DFT results

[PBE+D3] tellurium-I: cell volume V (3 atoms) = 99.03 Å³
[r²SCAN] Zr2CoH5 [I4/m, #87]: unit cell volume = 272.0 Å³, number of formula units Z = 4
[PET-OMat-S (machine-learned potential)] CrCoAs [P4/nmm, #129]: cell volume = 78.35 Å³, number of formula units Z = 2, volume per atom = 13.06 Å³
[GGA-PBEsol] KAlSbH [R3m, #160]: unit-cell volume (hexagonal axes, 12 atoms) = 305.7 Å³, volume per atom = 25.47 Å³
[r²SCAN] Tb3Co7Be2 [R-3m, #166]: unit cell volume (hexagonal axes) = 504.0 Å³, number of atoms in the cell = 36
[rigid-ion Morse (force field)] Zn2SnO4 (zinc orthostannate) [Pbam, #55]: unit cell volume (14 atoms) = 158.9 Å³
[WC] TaTi3C4 [Pm-3m]: cell volume V (8 atoms) = 81.94 Å³, volume per atom = 10.24 Å³
[GFN1-xTB (tight binding)] GeSiC2 [Pmm2, #25] (remark: doubtful: it relaxed to a cell whose proportions differ from the given one's by over 8%): volume of the conventional unit cell = 141.5 Å³, number of formula units Z = 2
[GGA-PBEsol] Ca2AuN [R-3m, #166]: conventional cell volume (hexagonal axes) = 234.6 Å³, number of atoms in the cell = 12
[LDA] PtPdZn [I4mm]: unit cell volume = 82.20 Å³, number of atoms in the cell = 6, volume per atom = 13.70 Å³
[GGA-PBEsol] Ta5Rh [C2/m]: unit cell volume (12 atoms) = 202.8 Å³
[PET-OMAD-S (machine-learned potential)] TaVO5 [Pmn21]: conventional cell volume (14 atoms) = 180.2 Å³, volume per atom = 12.87 Å³
[GGA-PBEsol] Ba2SnAl [Cm, #8]: conventional cell volume = 332.1 Å³, number of atoms in the cell = 8
[PET-MAD-S 1.6+D3(BJ) (machine-learned potential)] PbSiC2 [R3m, #160]: unit cell volume (hexagonal axes) = 168.3 Å³, number of atoms in the cell = 12, volume per atom = 14.03 Å³
[MACE-MPA-0 (machine-learned potential)] delafossite AgInO2 [R-3m]: cell volume (hexagonal axes) = 186.9 Å³, number of formula units Z = 3
[GGA-PBE] Sr2TiSnO6 [Fm-3m, #225]: volume of the conventional unit cell = 520.6 Å³, number of atoms in the cell = 40
[r2SCAN+SOC] CuGeP2 [I-42d, #122]: volume of the unit cell = 297.2 Å³, number of atoms in the cell = 16
[GGA-PBEsol] hexagonal close-packed lithium: unit cell volume = 40.47 Å³, number of atoms in the cell = 2
[r2SCAN+rVV10] Y3Lu3Al2O2 [Fmmm]: unit cell volume = 798.2 Å³, number of atoms in the cell = 40, volume per atom = 19.96 Å³
[MACE-MPA-0 (machine-learned potential)] rock-salt RbBr [Fm-3m]: unit cell volume = 342.4 Å³, number of formula units Z = 4
[r²SCAN] CsNa2YBi2 [Pmmn, #59]: unit cell volume = 459.7 Å³, number of atoms in the cell = 12, volume per atom = 38.31 Å³
[r2SCAN+rVV10] NaBaP [P-62m, #189]: cell volume = 252.3 Å³, number of atoms in the cell = 9
[r²SCAN] NaCaPbInSe4 [C2/c, #15]: unit cell volume = 1668 Å³, number of formula units Z = 8
[GFN1-xTB (tight binding)] Ru7Cu [Fm-3m, #225]: cell volume V = 451.6 Å³, number of atoms in the cell = 32